Formula & Space group & Case & Theory & Result \\
\hline
Ge₂PdYb & No. 71 & - & r2SCAN meta-GGA & permittivity at 633 nm (ε1) -2.5; permittivity at 633 nm (ε2) 18 \\
Zr3Pd4Bi2Sb2 & I-42m & at 300 K & r2SCAN meta-GGA & lattice thermal conductivity (a) 6.4 W/(m K); lattice thermal conductivity (b) 6.4 W/(m K); lattice thermal conductivity (c) 6.1 W/(m K) \\